Computed values

PtCa2Se (space group #166); PET-OMat-S+D3(BJ) (machine-learned potential) (remark: without LO-TO splitting); highest zone-center phonon frequency 254 cm-1
amorphous iron-cobalt-tantalum-boron (45 at.% Fe, 15 at.% Co, 13 at.% Ta and 27 at.% B); r²SCAN (remark: a learned potential made the glass); density 9.370 g/cm³; mean coordination 11.91; mean bond length 2.475 Å; formation energy -0.044 eV/atom
Zn4CdTe5 (space group #156), +2% biaxial strain in (0001), no Poisson relaxation; PBEsol; lowest optical phonon at the zone centre (negative if imaginary) 15.50 cm⁻¹
Pb4TiO6 (space group Cc), holes; r2SCAN + spin-orbit coupling; highest power factor over relaxation time (300 K) 11 ×10¹⁰ W/(m K² s)
W3Ti2TaC3 (space group #156); PET-OMat-S (machine-learned potential); bulk modulus 232 GPa
Sr2B2O5 (space group #14), electron transport; HSE06 + spin-orbit coupling; Seebeck coefficient at 900 K (doping 1e+18 per cm³) -548 μV/K; Seebeck coefficient at 900 K (doping 1e+19 per cm³) -351 μV/K; Seebeck coefficient at 900 K (doping 1e+20 per cm³) -167 μV/K
Ag2CdSnSe2S2 (space group Fmm2), Sn vacancy, in the growth that favours it most; r2SCAN+rVV10 with HSE06 band edges; formation energy with Fermi level at valence band top (charge +2) 1.78 eV; formation energy with Fermi level at valence band top (charge +1) 2.11 eV; formation energy with Fermi level at valence band top (charge 0) 2.74 eV; formation energy with Fermi level at valence band top (charge -1) 3.93 eV; formation energy with Fermi level at valence band top (charge -2) 4.55 eV; formation energy with Fermi level at valence band top (charge -3) 5.87 eV
CdSiP2 (space group I-42d), +1% uniaxial strain along [100]; r²SCAN; lowest optical phonon at the zone centre (negative if imaginary) 69.49 cm⁻¹